compound & theory & remark & high-frequency relative permittivity (ε∞) & zero-frequency dielectric constant \\
\hline
Ge–Sb–Te–Se glass (13 at.% Ge, 17 at.% Sb, 59 at.% Te and 11 at.% Se) & r2SCAN+rVV10 & a learned potential made the glass & 20.1 & 44.8 \\
In-Sn-O glass (cation ratio In:Sn = 62:38) & r2SCAN+rVV10 & a learned potential made the glass & 4.46 & 15.7 \\
amorphous Zr49Hf28Ta23 oxide & r2SCAN+rVV10 & a learned potential made the glass & 4.67 & 22.6 \\
lanthanum aluminum strontium oxide glass (Al/(La+Al+Sr) = 0.29, Sr/(La+Al+Sr) = 0.18) & r2SCAN+rVV10 & a learned potential made the glass & 3.71 & 19.9 \\
SiCaBON glass (19.9 at.% Si, 11.6 at.% Ca, 8.4 at.% B, 52.3 at.% O and 7.8 at.% N) & r2SCAN+rVV10 & a learned potential made the glass & 2.65 & 7.45 \\
amorphous In66Zn16Ga11Sn7 oxide & r2SCAN+rVV10 & a learned potential made the glass & 4.43 & 15.1 \\
HfAlON glass (30.3 at.% Hf, 5.3 at.% Al, 56 at.% O and 8.4 at.% N) & r2SCAN+rVV10 & a learned potential made the glass & 4.56 & 20.7 \\
Zn-Sn-O glass (cation ratio Zn:Sn = 54:46) & r2SCAN+rVV10 & a learned potential made the glass & 4.31 & 15.4 \\
aluminum silicon titanium barium oxide glass (Si/(Al+Si+Ti+Ba) = 0.35, Ti/(Al+Si+Ti+Ba) = 0.13, Ba/(Al+Si+Ti+Ba) = 0.07) & r2SCAN+rVV10 & a learned potential made the glass & 2.77 & 7.63 \\
SiCN glass (atomic ratio Si:C:N = 46:20:34, mass density 2.736 g cm⁻³) & r2SCAN+rVV10 & a learned potential made the glass; the glass is under strong stress & 5.41 & 10.3 \\
amorphous Al74Si26 oxynitride with 43% N & r2SCAN+rVV10 & a learned potential made the glass & 3.33 & 8.37 \\
silicon aluminum phosphorus oxide glass (Al/(Si+Al+P) = 0.25, P/(Si+Al+P) = 0.25) & r2SCAN+rVV10 & a learned potential made the glass & 2.24 & 4.42 \\
lanthanum aluminum zirconium oxide glass (Al/(La+Al+Zr) = 0.2, Zr/(La+Al+Zr) = 0.06) & r2SCAN+rVV10 & a learned potential made the glass & 4.07 & 24.6 \\
Zn-Sn-O glass (cation ratio Zn:Sn = 65:35) & r2SCAN+rVV10 & a learned potential made the glass & 4.32 & 16.1 \\
amorphous Zr60Ba40 oxide & r2SCAN+rVV10 & a learned potential made the glass & 3.91 & 18.6 \\
amorphous La77Lu23 oxynitride with 14% N & r2SCAN+rVV10 & a learned potential made the glass & 4.68 & 24.8 \\
amorphous Ge35Ga7Se58 & r2SCAN+rVV10 & a learned potential made the glass & 8.22 & 14.6 \\
tantalum bismuth silicon oxide glass (Bi/(Ta+Bi+Si) = 0.17, Si/(Ta+Bi+Si) = 0.16) & r2SCAN+rVV10 & a learned potential made the glass & 4.04 & 17.2 \\
Ge–S glass (21 at.% Ge and 79 at.% S) & r2SCAN+rVV10 & a learned potential made the glass & 4.36 & 5.42 \\
aluminum silicon lanthanum oxide glass (Si/(Al+Si+La) = 0.19, La/(Al+Si+La) = 0.16) & r2SCAN+rVV10 & a learned potential made the glass & 2.97 & 10.2 \\
In–As–Se glass (17 at.% In, 26 at.% As and 57 at.% Se) & r2SCAN+rVV10 & a learned potential made the glass & 8.90 & 19.7 \\
indium zinc silicon oxide glass (Zn/(In+Zn+Si) = 0.25, Si/(In+Zn+Si) = 0.13) & r2SCAN+rVV10 & a learned potential made the glass & 4.04 & 14.2 \\
zirconium tantalum hafnium silicon oxide glass (Ta/(Zr+Ta+Hf+Si) = 0.37, Hf/(Zr+Ta+Hf+Si) = 0.13, Si/(Zr+Ta+Hf+Si) = 0.07) & r2SCAN+rVV10 & a learned potential made the glass & 4.30 & 20.0 \\
amorphous Ge40Si23S37 & r2SCAN+rVV10 & a learned potential made the glass & 9.66 & 12.7 \\
titanium hafnium bismuth oxide glass (Hf/(Ti+Hf+Bi) = 0.11, Bi/(Ti+Hf+Bi) = 0.08) & r2SCAN+rVV10 & a learned potential made the glass & 5.55 & 31.9 \\
Zn-In-Ga-O glass (cation ratio Zn:In:Ga = 62:24:14) & r2SCAN+rVV10 & a learned potential made the glass & 4.29 & 13.8 \\
amorphous B60N30C10 at 2.279 g/cm³ & r2SCAN+rVV10 & a learned potential made the glass & 6.97 & 10.0 \\
Ge–Se–S glass (14 at.% Ge, 36 at.% Se and 50 at.% S) & r2SCAN+rVV10 & a learned potential made the glass & 5.45 & 6.63 \\
HfSiON glass (20 at.% Hf, 18.5 at.% Si, 30.8 at.% O and 30.8 at.% N) & r2SCAN+rVV10 & a learned potential made the glass & 4.66 & 15.1 \\
Ge–Te–Se glass (31 at.% Ge, 16 at.% Te and 53 at.% Se) & r2SCAN+rVV10 & a learned potential made the glass & 8.09 & 14.4 \\
In–Ge–Si–Se glass (12 at.% In, 31 at.% Ge, 13 at.% Si and 44 at.% Se) & r2SCAN+rVV10 & a learned potential made the glass & 12.1 & 21.9 \\
C:H glass (49 at.% H, mass density 2.168 g cm⁻³) & r2SCAN+rVV10 & a learned potential made the glass; the glass is under strong stress & 4.48 & 4.64 \\